At the HSE level, CuNaRbSb (P2_1/m, monoclinic) shows a conventional cell volume (Z = 2) of 240.2 Å³ and a volume per atom of 30.03 Å³. At the r2SCAN+U level, O18Pb2Se5V3 (Pnma, orthorhombic) shows a unit cell volume (112 atoms) of 1655 Å³.